- Br7 Mn2 Rb3 [I4/mmm]: PET-OMat-S (machine-learned potential) (remark: not the ground state) conventional cell volume 813.7 Å³, number of formula units Z 2
- Ge1 N4 Sn1 Zn2 [Pmn2<sub>1</sub>]: hybrid DFT (HSE06) unit cell volume 197.8 Å³, number of formula units Z 2
- Cu5 Fe1 Pt2 [I4/mmm]: BEEF-vdW (remark: not the ground state) unit-cell volume 213.0 Å³, number of atoms in the cell 16
- Al2 As1 Ga1 P2 [P3m1]: PET-MAD-S 1.6 (machine-learned potential) volume of the conventional unit cell (6 atoms) 127.4 Å³, volume per atom 21.24 Å³
- Ba3HfTi2O9 [P4/mmm]: DFT (r2SCAN) volume of the unit cell (Z = 1) 200.4 Å³
- Ru2PdSi2 [P4/mbm]: DFT (LDA) volume of the conventional unit cell 130.1 Å³, number of atoms in the cell 10
- w-BN: PBEsol+D3(BJ) volume of the conventional unit cell (4 atoms) 23.30 Å³
- Cl6 Cs1 Pb1 Pu1 [C2]: r2SCAN+U unit cell volume (18 atoms) 712.1 Å³
- Al3 Pd4 Sc1 [R-3m]: DFT (r2SCAN) unit cell volume (hexagonal axes, 24 atoms) 362.6 Å³, volume per atom 15.11 Å³
- Ba1 Cu2 In1 [R-3m]: r2SCAN+SOC volume of the conventional unit cell (hexagonal axes, Z = 3) 301.4 Å³, volume per atom 25.12 Å³
- Ga8Sb7P [F-43m]: DFT (r2SCAN) volume of the unit cell (64 atoms) 1772 Å³
- Bi1 Ca2 Cd1 P1 [Cmc2<sub>1</sub>]: DFT-PBEsol conventional cell volume (Z = 4) 523.5 Å³, volume per atom 26.17 Å³
- Au3 Cu3 Sn2 [Amm2]: DFT (LDA) unit cell volume 257.7 Å³, number of atoms in the cell 16
- Nb2 Se5 Ta1 [P2<sub>1</sub>/m]: r2SCAN+rVV10 volume of the conventional unit cell (Z = 8) 1361 Å³
- Mn1 O6 Pa2 [Immm]: r2SCAN+U volume of the conventional unit cell (Z = 2) 226.3 Å³
- Ag7 Eu1 F32 O8 Ti1 V7 [P1]: DFT (r2SCAN) unit cell volume (56 atoms) 730.8 Å³
- PtCu3 [Pm-3m]: r2SCAN+rVV10 cell volume V (Z = 1) 49.39 Å³
- Fr1 P2 Ru2 [Amm2]: DFT (r2SCAN) volume of the conventional unit cell 249.5 Å³, number of atoms in the cell 10, volume per atom 24.95 Å³
- VCoAs [Pnma]: DFT-PBE unit cell volume (12 atoms) 154.7 Å³
- Au5 Ba4 Sr1 [P4/mmm]: PET-MAD-S 1.6 (machine-learned potential) volume of the conventional unit cell 307.1 Å³, number of formula units Z 1
- Y10Ta4O25 [Pm]: DFT (r2SCAN) unit cell volume (78 atoms) 1017 Å³
- F12 H24 N6 O12 S3 Sb4 [P3]: hybrid DFT (HSE06) (remark: it relaxed far from the starting structure) unit cell volume (183 atoms) 1997 Å³, volume per atom 10.91 Å³
- AlTaO4 [C2/m]: DFT-PBE unit cell volume 288.5 Å³, number of formula units Z 4, volume per atom 12.02 Å³
- Hf6ScGaN [P3m1]: DFT-PBEsol unit cell volume (9 atoms) 169.7 Å³
- Y2ZnPd3 [R-3m]: hybrid DFT (HSE06) cell volume (hexagonal axes) 337.8 Å³, number of atoms in the cell 18
- KHg2AlS4 [I222]: DFT-PBEsol unit cell volume (16 atoms) 404.1 Å³
- K2Sb2SSe3 [P1]: PET-OMAD-S (machine-learned potential) conventional cell volume 249.5 Å³, number of atoms in the cell 8, volume per atom 31.19 Å³
- rutile SnO2 [P42/mnm]: SCAN unit cell volume (Z = 2) 72.70 Å³, volume per atom 12.12 Å³
- Bi1 In2 O2 [Fmmm]: r2SCAN+rVV10 unit cell volume (Z = 4) 374.6 Å³
- Cs2Ga2Se5 [C2/c]: DFT-PBE unit cell volume (36 atoms) 1301 Å³
- NbW6 [C2/m]: MACE-MPA-0 (machine-learned potential) unit cell volume (Z = 2) 228.3 Å³
- Ge4 Se5 Sn1 [Immm]: PET-MAD-S 1.6 (machine-learned potential) unit cell volume (20 atoms) 468.8 Å³